{"compound": "tetragonal ordered ZnTe0.2Se0.8", "space_group": "I-4m2, No. 119", "system": "V_Zn, site multiplicity 4, Wyckoff letter e, coordinates 0 0 0.19", "method": "r2SCAN with HSE06 band edges", "remark": "further charges may be stable", "trap level Et − Ev (2-/-) [eV]": 1.19, "trap depth Ec − Et (2-/-) [eV]": 0.88}
{"compound": "SrSeO3", "space_group": "P21/c", "system": "F on O's site, site 4e at 0.1 0.66 0.6", "method": "DD-RSH-CAM", "remark": "further charges may be stable", "trap level Et − Ev (0/+) [eV]": 3.24, "donor ionization energy (0/+) [eV]": 4.38, "acceptor ionization energy (-/0) [eV]": 4.20, "trap depth Ec − Et (-/0) [eV]": 3.42}
{"compound": "tetragonal MgLa4Cu", "space_group": "P4/mmm, No. 123", "method": "PET-MAD-S 1.6 (machine-learned potential)", "remark": "doubtful: it relaxed to a cell whose proportions differ from the given one's by over 8%", "V/N [Å^3/atom]": 31}
{"compound": "rhombohedral ZrS2 (zirconium disulfide)", "space_group": "R-3m, No. 166", "system": "Zr_i, Δμ at the growth limit of lowest defect ΔHf", "method": "r2SCAN+rVV10 with HSE06 band edges", "remark": "further charges may be stable; Its formation energy is below zero at every Fermi level, so either the crystal takes up this defect in bulk, or a competing phase that would limit it isn't listed", "ΔEf(q = +4) with the Fermi energy at the VBM [eV]": -6.88}